Simulation summary

Pt3Ti (space group #139) / DFT-r2SCAN / heat of formation -0.91 eV per atom
VF4 (space group #46) / r2SCAN+U / heat of formation -2.96 eV per atom; vs experiment: VF4 (P21/c): formation enthalpy = -335.4 kcal/mol (298 K)
CuTiBaAs2 (space group #119) / DFT-r2SCAN / heat of formation -0.97 eV per atom
NbPt (space group P63/mmc) / r2SCAN+SOC / heat of formation -0.24 eV per atom
beta-SrCN2 / DFT-PBEsol / heat of formation -0.88 eV per atom; vs experiment: SrCN2 (phase not stated): formation enthalpy = -72.5 kcal/mol (298 K)
K2Na2WO5 (space group C2/m) / r2SCAN+rVV10 / heat of formation -2.17 eV per atom
LiNbO3-type ZnTiO3 (space group R3c) / DFT-r2SCAN / heat of formation -2.63 eV per atom; vs experiment: ZnTiO3 (R-3): formation enthalpy = -309.1 kcal/mol (298 K)
TiSi2-type TiGe2 / DFT (LDA) (remark: doubtful: it includes the strain energy of another functional's geometry) / heat of formation -0.53 eV per atom